Calculated properties

V₂ZnN (space group P6₃/mmc, no. 194) / r2SCAN+rVV10 / unit cell volume (Z = 2) 91.32 Å³
BaSrHf₂O₆ (space group Cmmm, no. 65) / MACE-MPA-0 (machine-learned potential) / unit cell volume 289.9 Å³ / number of formula units Z 2
W2MoSi6 (space group I4/mmm) / r²SCAN / unit cell volume (18 atoms) 241.5 Å³
RbNdTe₂ (space group R3̄m, no. 166) / r2SCAN+rVV10 / unit cell volume (hexagonal axes, Z = 3) 466.2 Å³
6H hexagonal perovskite Ba₃SrTa₂O₉ / GGA-PBEsol / unit cell volume 487.5 Å³ / number of formula units Z 2
Sr4PbAs4 (space group P-43n) / r2SCAN+rVV10 / unit cell volume (72 atoms) 2248 Å³
InBN₂ (space group P3m1, no. 156) / LDA / unit cell volume (Z = 1) 40.92 Å³
KMn4(PO4)3 (space group Pnma) / r2SCAN+U / unit cell volume 1062 Å³ / number of atoms in the cell 80 / volume per atom 13.27 Å³
Zn₃MoN₄ (space group Pmn2₁, no. 31) / r2SCANh / unit cell volume 193.0 Å³ / number of formula units Z 2 / volume per atom 12.06 Å³
FeTi₃S₆ (space group R3̄, no. 148) / r²SCAN / unit cell volume (hexagonal axes, 30 atoms) 528.0 Å³ / volume per atom 17.60 Å³
KMo2O4 (space group P-1) / HSE / unit cell volume 186.8 Å³ / number of atoms in the cell 14
Pd₂BiSb (space group P6̄m2, no. 187) / SevenNet-0 (machine-learned potential) / unit cell volume (Z = 1) 89.25 Å³ / volume per atom 22.31 Å³
TaW₇ (space group P4/mmm, no. 123) / MACE-MPA-0 (machine-learned potential) / unit cell volume 130.1 Å³ / number of atoms in the cell 8
Ag₂Al₃ (space group P3̄m1, no. 164) / r²SCAN / unit cell volume 88.13 Å³ / number of atoms in the cell 5
Mg5Ag4 (space group P63/mcm) / r²SCAN / unit cell volume 336.8 Å³ / number of atoms in the cell 18
MgMoN₂ (space group P6₃/mmc, no. 194) / GGA-PBEsol / unit cell volume (8 atoms) 76.46 Å³